According to r2SCAN+rVV10, triclinic In2SnO5 (indium tin oxide) (space group No. 1) has a total spin moment per formula unit of 0.00 μB. At the r2SCAN meta-GGA level, monoclinic NaMgAlF6 (sodium magnesium aluminum fluoride) (space group No. 7) shows a net magnetisation per formula unit of 0.00 μB.